| Crystal | Space group | Method | Result |
|---|---|---|---|
| AlB3N3P | R3m, no. 160 | MS-PBEl | unit-cell volume (hexagonal axes, 24 atoms) 207.2 Å³ |
| Cu2InBSe4 | Fmm2, no. 42 | r2SCAN | unit-cell volume 653.0 Å³; number of formula units Z 4 |
| Bi2S2Se | R-3m | r2SCAN+D3(BJ) | unit-cell volume (hexagonal axes) 406.2 Å³; number of formula units Z 3 |
| Sr2NbTiO6 | I4/m, no. 87 | r2SCAN | unit-cell volume (20 atoms) 250.2 Å³ |
| ZrVSi | I4/mmm | PBE | unit-cell volume 197.2 Å³; number of atoms in the cell 12; volume per atom 16.43 Å³ |
| Mn2Pd8As | P4/mmm, no. 123 | r2SCAN | unit-cell volume (Z = 1) 168.4 Å³ |
| In3P2As | Imm2, no. 44 | LDA | unit-cell volume (Z = 2) 305.0 Å³ |
| TiIrCoIn | F-43m, no. 216 | OFR2 | unit-cell volume 236.9 Å³; number of formula units Z 4 |